{"compound": "ordered Ba0.2Ca0.8Mg", "space_group": "P4/mmm", "method": "r2SCAN", "nearest-neighbour Ca–Mg distance [Å]": 3.42, "nearest-neighbour Ba–Mg distance [Å]": 3.78}
{"compound": "Rb2Zn(H2P2O7)2·2H2O", "space_group": "P-1", "method": "r2SCAN", "rms displacement of H along the a axis at 298 K [Å]": 0.183, "u_rms(H) along b at 298 K [Å]": 0.178, "rms thermal displacement of H atoms parallel to c at 298 K [Å]": 0.169, "rms displacement of P along the a axis at 298 K [Å]": 0.107, "u_rms(P) along b at 298 K [Å]": 0.119, "rms thermal displacement of P atoms parallel to c at 298 K [Å]": 0.106}
{"compound": "La4Sb2N2S", "space_group": "C2/m", "method": "r²SCAN+rVV10", "electric field gradient (EFG) Vzz at antimony nuclei [×10²¹ V/m²]": 47.1, "η of the EFG at Sb": 0.06, "abs(CQ) for Sb [MHz]": 618, "position of the highest-frequency peak in the antimony NQR spectrum [MHz]": 185, "electric field gradient (EFG) Vzz at nitrogen nuclei [×10²¹ V/m²]": -1.27, "η of the EFG at N": 0.83}
{"compound": "In7NAs6", "space_group": "R3m", "system": "-0.8% biaxial strain parallel to (0001)", "method": "r2SCAN", "E_strained − E_unstrained [meV per atom]": 1.454, "direction-averaged in-plane stress σip (positive for tension) [GPa]": -1.022}
{"compound": "calcium gallium oxide Ca5Ga6O14", "space_group": "Cmc2_1", "system": "point defect V_Ga, site 8b, x/a = 0.24, y/b = 0.1, z/c = 0.27", "method": "r²SCAN with HSE06 band edges", "number of unpaired electrons per defect of charge +3": 0.00, "number of unpaired electrons per defect of charge +2": 1, "number of unpaired electrons per defect of charge +1": 0.00, "number of unpaired electrons per defect of charge 0": 1, "number of unpaired electrons per defect of charge -1": 0.00, "number of unpaired electrons per defect of charge -2": 1}
{"compound": "Ca3LaAg2 intermetallic", "space_group": "Pmc2_1", "method": "r2SCAN", "lanthanum 5d occupation number per atom": 2.6, "centroid of the occupied La 5d PDOS (EF = 0) [eV]": -1.07, "lanthanum 4f occupation number per atom": 0.1, "centroid of the occupied La 4f PDOS (EF = 0) [eV]": -1.24, "silver 4d occupation number per atom": 9.8, "centroid of the occupied Ag 4d PDOS (EF = 0) [eV]": -5.00}
{"compound": "Ta3Ga2 intermetallic", "space_group": "P4/mbm", "system": "(110) surface, outermost layer half a layer of Ta2Ga2, subsurface Ga", "method": "r2SCAN", "Δz of surface Ga (positive away from the slab center) [Å]": -0.04, "Δz of surface Ta (positive away from the slab center) [Å]": -0.37}
{"compound": "Mn5Co6Al intermetallic", "space_group": "Cmmm", "method": "r²SCAN, for the best-conducting or the mean polarisation", "remark": "above a zero of ε1 at 1.44 eV that is too damped to count", "lowest plasmon excitation energy (polarization-averaged or polarized along the best-conducting direction) [eV]": 16.24}